Computed values

Q: What does r2SCAN + SOC give for holes in RhSi3P3 [P21]?
A: The thermopower at 600 K for a doping level of 1e+18 cm⁻³ is 663 μV/K, the thermopower at 600 K for a doping level of 1e+19 cm⁻³ is 465 μV/K, the thermopower at 600 K for a doping level of 1e+20 cm⁻³ is 270 μV/K and the thermopower at 600 K for a doping level of 1e+21 cm⁻³ is 95 μV/K.

Q: What does DFT (r2SCAN) give for MgBa2H6(10-10) [P-3m1, trigonal] (BaH termination above 2 H)?
A: The surface formation energy is 0.6 J m⁻².

Task: estimate the hybrid DFT (HSE06) result for Al3GaAs4(210) [P-43m, cubic] (a half-occupied layer of Al termination above a half-occupied layer of As, Al (out of GaAl) and 2 As, from the bulk band edges).
Answer: E_vac − E_VBM 5.6 eV

Task: estimate the DFT (r2SCAN) result for Au3Cu2Pd4 [C2/m, monoclinic].
Answer: theoretical band gap Eg 0.0 eV

Task: estimate the DFT (r2SCAN) result for HfSeS [P-3m1, trigonal].
Answer: theoretical band gap Eg 0.7 eV

Task: estimate the DFT (r2SCAN) result for RhCoSi(101) [Pnma, orthorhombic].
Answer: work function Φ 4.8 eV

Q: What does DFT (r2SCAN) give for Eu2Si5N8 [Pmn21, orthorhombic]?
A: The electron effective mass me* along the c direction is 0.62 m_0, the me* along a is 1.9 m_0 and the me* along b is 9.8 m_0.

Q: What does DFT (r2SCAN) give for RbBa2ReN4 [Pmn21]?
A: The effective mass of electrons is 0.91 m_0.